{"compound": "CuAu-I ordered InGaAs2", "space_group": "P-4m2", "system": "Si on In's site next to Te on As's site, an ordered alloy", "method": "HSE", "binding energy (positive if they attract) (Si_In(+1) + Te_As(+1) → Si_In–Te_As(+2)) [eV]": -0.44}
{"compound": "Ta2MoRh", "space_group": "P4/mmm", "method": "HSE", "remark": "doubtful: differences from other cells or methods may come from unequal k-meshes, smearings or other settings", "lowest optical phonon at the zone centre (negative if imaginary) [cm⁻¹]": 102.7}
{"compound": "O18Ru7Sr2", "space_group": "P-1", "system": "neutral missing Sr atom, in the strontium-rich limit", "method": "r²SCAN", "unrelaxed formation energy [eV]": 8.80, "change of net moment [μB]": 0.2}
{"compound": "As4Ir3MgSr2", "space_group": "P-4m2", "method": "r²SCAN", "field gradient Vzz (Sr) [×10²¹ V/m²]": -1.24, "field gradient's asymmetry (Sr)": 0.36, "quadrupole coupling size (Sr) [MHz]": 9.12, "highest NQR line (Sr) [MHz]": 1.50, "field gradient Vzz (Mg) [×10²¹ V/m²]": 0.31, "field gradient's asymmetry (Mg)": 0.00}